Task: estimate the r²SCAN+rVV10 result for KTlZrTe3 [P21/m].
Answer: electron occupation of the 3p subshell per potassium atom 6.0, occupied K 3p band center relative to the valence band maximum -14.36 eV, electron occupation of the 6s subshell per thallium atom 1.9, occupied Tl 6s band center relative to the valence band maximum -5.04 eV, electron occupation of the 6p subshell per thallium atom 1.2 and electron occupation of the 4d subshell per zirconium atom 2.7

Task: estimate the r2SCAN result for Gd7 O12 [R-3].
Answer: electron occupation of the 5d subshell per gadolinium atom 1.2, EF-referenced center of mass of the occupied Gd 5d partial DOS -2.53 eV, electron occupation of the 4f subshell per gadolinium atom 7.0, EF-referenced center of mass of the occupied Gd 4f partial DOS -2.41 eV, electron occupation of the 2p subshell per oxygen atom 4.8 and EF-referenced center of mass of the occupied O 2p partial DOS -1.95 eV

Q: What does r2SCAN give for La3 Si2 Zn1 [Pnma]?
A: The electron occupation of the 3p subshell per silicon atom is 3.2 and the EF-referenced center of mass of the occupied Si 3p partial DOS is -1.86 eV.

Task: estimate the r²SCAN+U result for K1 Np1 O4 Sr1 [I4mm].
Answer: electron occupation of the 3p subshell per potassium atom 5.9, occupied K 3p band center relative to the valence band maximum -13.45 eV, electron occupation of the 6d subshell per neptunium atom 1.6, occupied Np 6d band center relative to the valence band maximum -4.10 eV, electron occupation of the 5f subshell per neptunium atom 3.7 and occupied Np 5f band center relative to the valence band maximum -1.67 eV

Q: What does r2SCAN give for Na2Tl2PdO6 [C2/m]?
A: The electron occupation of the 6s subshell per thallium atom is 0.9, the occupied Tl 6s band center relative to the valence band maximum is -4.99 eV, the electron occupation of the 6p subshell per thallium atom is 0.7, the occupied Tl 6p band center relative to the valence band maximum is -2.96 eV, the electron occupation of the 4d subshell per palladium atom is 7.9 and the occupied Pd 4d band center relative to the valence band maximum is -3.42 eV.

Task: estimate the r2SCAN result for Y2TiNbGe2 [P-4m2].
Answer: electron occupation of the 4s subshell per germanium atom 1.3, EF-referenced center of mass of the occupied Ge 4s partial DOS -8.57 eV, electron occupation of the 4p subshell per germanium atom 3.2 and EF-referenced center of mass of the occupied Ge 4p partial DOS -2.38 eV

Q: What does r²SCAN+rVV10 give for C7H8BBrO3 [P-1]?
A: The electron occupation of the 2p subshell per carbon atom is 2.8, the occupied C 2p band center relative to the valence band maximum is -4.91 eV, the electron occupation of the 1s subshell per hydrogen atom is 0.6, the occupied H 1s band center relative to the valence band maximum is -5.95 eV, the electron occupation of the 2p subshell per boron atom is 1.3 and the occupied B 2p band center relative to the valence band maximum is -5.37 eV.

Q: What does r2SCAN give for Co3 Ir2 Ni2 [C2/m]?
A: The electron occupation of the 3d subshell per cobalt atom is 7.7, the EF-referenced center of mass of the occupied Co 3d partial DOS is -2.90 eV, the electron occupation of the 3d subshell per nickel atom is 8.8, the EF-referenced center of mass of the occupied Ni 3d partial DOS is -2.33 eV, the electron occupation of the 5d subshell per iridium atom is 8.0 and the EF-referenced center of mass of the occupied Ir 5d partial DOS is -3.70 eV.

Task: estimate the r2SCAN result for Ru2 Sc3 Y1 [P4/mmm].
Answer: electron occupation of the 4d subshell per yttrium atom 2.2, EF-referenced center of mass of the occupied Y 4d partial DOS -0.99 eV, electron occupation of the 3d subshell per scandium atom 1.8, EF-referenced center of mass of the occupied Sc 3d partial DOS -1.76 eV, electron occupation of the 4d subshell per ruthenium atom 7.6 and EF-referenced center of mass of the occupied Ru 4d partial DOS -1.95 eV

Task: estimate the r2SCAN result for Be1 Ge1 Zr1 [P6_3/mmc].
Answer: electron occupation of the 4d subshell per zirconium atom 3.1, EF-referenced center of mass of the occupied Zr 4d partial DOS -2.58 eV, electron occupation of the 4s subshell per germanium atom 1.0, EF-referenced center of mass of the occupied Ge 4s partial DOS -10.20 eV, electron occupation of the 4p subshell per germanium atom 2.8 and EF-referenced center of mass of the occupied Ge 4p partial DOS -3.91 eV

Q: What does r2SCAN give for Hf3 Mn1 Sb2 Zr3 [P-62m]?
A: The electron occupation of the 5d subshell per hafnium atom is 3.1, the EF-referenced center of mass of the occupied Hf 5d partial DOS is -1.78 eV, the electron occupation of the 4d subshell per zirconium atom is 3.2, the EF-referenced center of mass of the occupied Zr 4d partial DOS is -1.79 eV, the electron occupation of the 3d subshell per manganese atom is 5.7 and the EF-referenced center of mass of the occupied Mn 3d partial DOS is -2.48 eV.

Task: estimate the r2SCAN result for Ag8 In3 La1 [P3m1].
Answer: electron occupation of the 5s subshell per indium atom 1.4, EF-referenced center of mass of the occupied In 5s partial DOS -5.07 eV, electron occupation of the 5p subshell per indium atom 2.3 and EF-referenced center of mass of the occupied In 5p partial DOS -2.83 eV

Q: What does r2SCAN give for Au1 Nb1 O8 P2 [C2/m]?
A: The electron occupation of the 2p subshell per oxygen atom is 5.0 and the occupied O 2p band center relative to the valence band maximum is -4.50 eV.

Task: estimate the r2SCAN result for Ge2 Mn2 Sc1 [I4/mmm].
Answer: electron occupation of the 4p subshell per germanium atom 3.4 and EF-referenced center of mass of the occupied Ge 4p partial DOS -3.51 eV

Task: estimate the r²SCAN+U result for Ni1 O5 Pd1 Sr2 [Cmc2_1].
Answer: electron occupation of the 3d subshell per nickel atom 8.2, occupied Ni 3d band center relative to the valence band maximum -3.36 eV, electron occupation of the 4d subshell per palladium atom 8.0, occupied Pd 4d band center relative to the valence band maximum -4.21 eV, electron occupation of the 2p subshell per oxygen atom 5.1 and occupied O 2p band center relative to the valence band maximum -2.79 eV

Q: What does r2SCAN give for As1 Ca1 Cu1 O5 [P2_12_12_1]?
A: The electron occupation of the 2p subshell per oxygen atom is 5.0 and the occupied O 2p band center relative to the valence band maximum is -2.91 eV.

Task: estimate the r2SCAN result for K2 O21 V8 [C2/m].
Answer: electron occupation of the 3p subshell per potassium atom 6.0, occupied K 3p band center relative to the valence band maximum -11.14 eV, electron occupation of the 3d subshell per vanadium atom 2.9, occupied V 3d band center relative to the valence band maximum -3.48 eV, electron occupation of the 2p subshell per oxygen atom 4.7 and occupied O 2p band center relative to the valence band maximum -2.56 eV

Task: estimate the r2SCAN result for Hf2 Pt1 Rh1 [Cmcm].
Answer: electron occupation of the 5d subshell per hafnium atom 2.9, EF-referenced center of mass of the occupied Hf 5d partial DOS -3.26 eV, electron occupation of the 4d subshell per rhodium atom 8.3, EF-referenced center of mass of the occupied Rh 4d partial DOS -3.21 eV, electron occupation of the 5d subshell per platinum atom 8.8 and EF-referenced center of mass of the occupied Pt 5d partial DOS -4.65 eV

Q: What does r2SCAN give for Ir4 Si14 Y5 [P2_1/c]?
A: The electron occupation of the 4d subshell per yttrium atom is 2.2, the EF-referenced center of mass of the occupied Y 4d partial DOS is -3.07 eV, the electron occupation of the 5d subshell per iridium atom is 8.1, the EF-referenced center of mass of the occupied Ir 5d partial DOS is -4.12 eV, the electron occupation of the 3p subshell per silicon atom is 2.8 and the EF-referenced center of mass of the occupied Si 3p partial DOS is -4.06 eV.

Task: estimate the r2SCAN result for C2 Ga2 Ta1 V3 [P3m1].
Answer: electron occupation of the 5d subshell per tantalum atom 4.0, EF-referenced center of mass of the occupied Ta 5d partial DOS -3.59 eV, electron occupation of the 3d subshell per vanadium atom 3.9, EF-referenced center of mass of the occupied V 3d partial DOS -2.64 eV, electron occupation of the 4s subshell per gallium atom 1.2 and EF-referenced center of mass of the occupied Ga 4s partial DOS -6.62 eV

Q: What does r²SCAN+rVV10 give for Hf1 Nb1 Se4 [P2/m]?
A: The electron occupation of the 5d subshell per hafnium atom is 2.8, the electron occupation of the 4d subshell per niobium atom is 4.0, the electron occupation of the 4p subshell per selenium atom is 4.4 and the EF-referenced center of mass of the occupied Se 4p partial DOS is -3.31 eV.

Task: estimate the r²SCAN+U result for K6 O6 Pu1 [R-3].
Answer: electron occupation of the 3p subshell per potassium atom 5.9, occupied K 3p band center relative to the valence band maximum -13.52 eV, electron occupation of the 6d subshell per plutonium atom 1.6, occupied Pu 6d band center relative to the valence band maximum -3.00 eV, electron occupation of the 5f subshell per plutonium atom 4.7 and occupied Pu 5f band center relative to the valence band maximum -1.95 eV

Task: estimate the r2SCAN result for Au2 N1 Sr6 [P2_1/c].
Answer: electron occupation of the 5d subshell per gold atom 9.9, EF-referenced center of mass of the occupied Au 5d partial DOS -4.66 eV, electron occupation of the 2p subshell per nitrogen atom 4.9 and EF-referenced center of mass of the occupied N 2p partial DOS -2.22 eV

Q: What does r2SCAN give for Ag5 F6 K1 [C2/m]?
A: The electron occupation of the 3p subshell per potassium atom is 6.0, the occupied K 3p band center relative to the valence band maximum is -11.80 eV, the electron occupation of the 4d subshell per silver atom is 9.9, the occupied Ag 4d band center relative to the valence band maximum is -1.45 eV, the electron occupation of the 2p subshell per fluorine atom is 5.7 and the occupied F 2p band center relative to the valence band maximum is -3.84 eV.